Simulation summary

SnSTe (space group I212121, orthorhombic)
functional: SevenNet-l3i5+D3(BJ) (machine-learned potential)
remark: doubtful: it relaxed to a cell whose proportions differ from the given one's by over 8%
volume of the unit cell (Z = 4): 394.4 Å³

Pt3Au (space group Cmmm, orthorhombic)
functional: r2SCAN-L
volume of the unit cell (8 atoms): 129.7 Å³

VCr3W2 (space group Amm2, orthorhombic)
functional: DFT-r2SCAN
volume of the unit cell: 158.3 Å³
number of atoms in the cell: 12

FeAl7W8O32 (space group Cm)
functional: r2SCAN+U
volume of the unit cell: 961.9 Å³
number of formula units Z: 2
volume per atom: 10.02 Å³

GeC (space group P42/mnm)
functional: N12
volume of the unit cell: 98.10 Å³
number of formula units Z: 4

NaPuF4 (space group P4/mmm, tetragonal)
functional: r2SCAN+U
volume of the unit cell: 86.58 Å³
number of atoms in the cell: 6
volume per atom: 14.43 Å³

YMo2Si2C (space group P4/mmm)
functional: DFT-r2SCAN
volume of the unit cell: 93.38 Å³
number of formula units Z: 1

La2TiInO6 (space group P4/mmm, tetragonal)
functional: PET-OMat-S (machine-learned potential)
volume of the unit cell: 135.1 Å³
number of atoms in the cell: 10

ordered Al0.75In0.25Se (space group P1, triclinic)
functional: PET-OMat-S+D3(BJ) (machine-learned potential)
volume of the unit cell (8 atoms): 203.7 Å³

Na3Sb(AsF6)2F6 (space group P-3, trigonal)
functional: DFT-r2SCAN
volume of the unit cell: 337.9 Å³
number of formula units Z: 1

Al3InAs4 (space group P-43m)
functional: DFT-PBEsol
volume of the unit cell: 192.2 Å³
number of formula units Z: 1

bcc molybdenum
functional: EAM (force field)
volume of the unit cell: 31.26 Å³
number of atoms in the cell: 2

HfZr2N4 (space group Cmcm, orthorhombic)
functional: DFT-r2SCAN
volume of the unit cell (28 atoms): 339.9 Å³
volume per atom: 12.14 Å³

Ag2CdSnSe2Te2 (space group Fmm2, orthorhombic)
functional: DFT-PBEsol
volume of the unit cell: 957.1 Å³
number of formula units Z: 4
volume per atom: 29.91 Å³

TaCrN2 (space group P-6m2)
functional: DFT-PBEsol
volume of the unit cell: 37.65 Å³
number of formula units Z: 1

half-Heusler MgAuSn
functional: PBE+D3
volume of the unit cell: 273.0 Å³
number of formula units Z: 4
volume per atom: 22.75 Å³

BN (space group P42/mmc)
functional: DFT-r2SCAN
volume of the unit cell (Z = 4): 96.00 Å³

alpha-germanium selenide
functional: DFT (LDA)
remark: doubtful: it relaxed to a cell whose proportions differ from the given one's by over 8%
volume of the unit cell (8 atoms): 171.1 Å³

Na2CuPS4 (space group I-4, tetragonal)
functional: DFT (LDA)
volume of the unit cell: 314.0 Å³
number of atoms in the cell: 16

Y3Ni2Si4 (space group C2/m, monoclinic)
functional: DFT-r2SCAN
volume of the unit cell (Z = 2): 319.1 Å³

Gd2Mo4O15 (space group P-1, triclinic)
functional: r2SCAN+U
volume of the unit cell: 958.9 Å³
number of formula units Z: 3

Mg2ZrAg (space group I4/mmm, tetragonal)
functional: EAM (force field)
volume of the unit cell (16 atoms): 325.5 Å³

MnFe4Co4Ni (space group P4mm, tetragonal)
functional: SevenNet-l3i5 (machine-learned potential)
volume of the unit cell: 111.7 Å³
number of atoms in the cell: 10
volume per atom: 11.17 Å³

silver(II) sulfate (space group I-4, tetragonal)
functional: MACE-MPA-0 (machine-learned potential)
remark: doubtful: it relaxed to a cell whose proportions differ from the given one's by over 8%
volume of the unit cell (12 atoms): 189.1 Å³

ZrSnO4 (space group P-421m, tetragonal)
functional: DFT-r2SCAN
volume of the unit cell: 150.1 Å³
number of formula units Z: 2

rhombohedral bismuth ferrite
functional: r2SCANh
volume of the unit cell (hexagonal axes): 372.6 Å³
number of formula units Z: 6

Na3Pt4Ge4 (space group I-43m, cubic)
functional: DFT-r2SCAN
volume of the unit cell: 445.1 Å³
number of atoms in the cell: 22

PtCu2Al (space group R-3m)
functional: LAK
volume of the unit cell (hexagonal axes, 12 atoms): 167.7 Å³
volume per atom: 13.97 Å³

germanium monosulfide (space group R3m, rhombohedral)
functional: DFT-PBE
volume of the unit cell (hexagonal axes): 126.2 Å³
number of formula units Z: 3

Ir4Al5Ge (space group Cmmm, orthorhombic)
functional: rMS-RPBEl
volume of the unit cell: 283.3 Å³
number of atoms in the cell: 20

Al4GeO8 (space group C2/m, monoclinic)
functional: MACE-MPA-0 (machine-learned potential)
volume of the unit cell: 265.4 Å³
number of formula units Z: 2

BaAgPb (space group Cmcm)
functional: DFT-PBEsol
volume of the unit cell: 381.7 Å³
number of formula units Z: 4